{"compound": "SnHf3", "space_group": "Pm-3n", "method": "r²SCAN", "cell volume [Å³]": 172.7, "number of atoms in the cell": 8, "volume per atom [Å³]": 21.59}
{"compound": "Al2O3", "space_group": "P61", "method": "r²SCAN", "cell volume (Z = 6) [Å³]": 360.9}
{"compound": "CuGa3", "space_group": "P42/mnm", "method": "GGA-PBEsol", "cell volume [Å³]": 273.7, "number of formula units Z": 4}
{"compound": "Zn4Ca2Ge3Si", "space_group": "P-4m2", "method": "r²SCAN", "cell volume [Å³]": 187.8, "number of formula units Z": 1}
{"compound": "TaNa2CsSe4", "space_group": "I-42m", "method": "HSE06", "cell volume [Å³]": 539.9, "number of atoms in the cell": 16}
{"compound": "AgCu4In3", "space_group": "P3m1", "method": "r²SCAN", "cell volume [Å³]": 136.9, "number of atoms in the cell": 8}
{"compound": "La2CoRh2Ni", "space_group": "C2/m", "method": "r²SCAN", "cell volume [Å³]": 207.5, "number of atoms in the cell": 12}
{"compound": "face-centered cubic nickel", "method": "GGA-PBE", "cell volume [Å³]": 44.17, "number of atoms in the cell": 4}
{"compound": "Ag7InP8O28", "space_group": "C2", "method": "r²SCAN", "cell volume [Å³]": 1098, "number of atoms in the cell": 88}
{"compound": "GaNi3Y4", "space_group": "Pmm2", "method": "GGA-PBEsol", "cell volume [Å³]": 161.6, "number of formula units Z": 1}
{"compound": "Al3NiCo2", "space_group": "P4/mmm", "method": "BEEF-vdW", "cell volume [Å³]": 70.99, "number of formula units Z": 1}
{"compound": "antimony trioxide", "space_group": "Pccn", "method": "GGA-PBEsol", "cell volume [Å³]": 328.5, "number of atoms in the cell": 20, "volume per atom [Å³]": 16.42}
{"compound": "Th3Fe4Ge4", "space_group": "I4/mmm", "method": "r²SCAN", "cell volume [Å³]": 426.4, "number of atoms in the cell": 22}
{"compound": "SmCu2Si2", "space_group": "I4/mmm", "method": "r²SCAN", "cell volume (10 atoms) [Å³]": 160.2, "volume per atom [Å³]": 16.02}
{"compound": "Al3GaIn2P6", "space_group": "Cm", "method": "GFN1-xTB (tight binding)", "cell volume (Z = 2) [Å³]": 554.1, "volume per atom [Å³]": 23.09}
{"compound": "Fe4NbP2", "space_group": "P4_2/mnm", "method": "r²SCAN", "cell volume [Å³]": 169.7, "number of atoms in the cell": 14}
{"compound": "CuScS2", "space_group": "P3m1", "method": "HSE06", "cell volume (4 atoms) [Å³]": 73.64, "volume per atom [Å³]": 18.41}
{"compound": "GdFe4Ga8", "space_group": "I4/mmm", "method": "PBE+U", "cell volume [Å³]": 388.4, "number of atoms in the cell": 26}
{"compound": "C17H16ClCuN3O2", "space_group": "P2_1", "method": "r2SCAN+rVV10", "cell volume (Z = 2) [Å³]": 801.6}
{"compound": "ordered LaAs0.75P0.25", "space_group": "Pm-3m", "method": "GGA-PBEsol", "cell volume [Å³]": 224.5, "number of atoms in the cell": 8, "volume per atom [Å³]": 28.06}
{"compound": "Ta2Hf2C3N", "space_group": "Pmmm", "method": "PET-OMat-S (machine-learned potential)", "cell volume (8 atoms) [Å³]": 93.82}
{"compound": "AlTc2V3", "space_group": "Cmmm", "method": "r²SCAN", "cell volume [Å³]": 165.6, "number of formula units Z": 2, "volume per atom [Å³]": 13.80}
{"compound": "manganese selenide", "space_group": "P6_3/mmc", "method": "GGA-PBEsol", "remark": "not the ground state", "cell volume [Å³]": 69.19, "number of atoms in the cell": 4}
{"compound": "Y3As2", "space_group": "Pnma", "method": "r2SCAN+rVV10", "cell volume [Å³]": 498.0, "number of atoms in the cell": 20}
{"compound": "platinum disulfide", "space_group": "R-3m", "method": "rev-vdW-DF2", "cell volume (hexagonal axes, Z = 6) [Å³]": 342.9}
{"compound": "Si2CGe", "space_group": "I-42d", "method": "GGA-PBEsol", "cell volume (16 atoms) [Å³]": 238.7}
{"compound": "NbTaN2", "space_group": "P-6m2", "method": "PET-OMat-S (machine-learned potential)", "cell volume [Å³]": 44.10, "number of formula units Z": 1}
{"compound": "RuSc3Br4", "space_group": "Pnma", "method": "r²SCAN", "cell volume (32 atoms) [Å³]": 858.9, "volume per atom [Å³]": 26.84}
{"compound": "CdAgAsS4", "space_group": "I-4", "method": "PET-OMat-S+D3(BJ) (machine-learned potential)", "cell volume (Z = 2) [Å³]": 341.8}
{"compound": "cubic SRO", "method": "r²SCAN", "cell volume (Z = 1) [Å³]": 61.47}
{"compound": "HfTiTe3", "space_group": "P21/m", "method": "r²SCAN", "cell volume [Å³]": 268.9, "number of formula units Z": 2}
{"compound": "FeMgCsSe2S", "space_group": "Cmcm", "method": "r2SCAN+rVV10", "cell volume [Å³]": 633.1, "number of formula units Z": 4}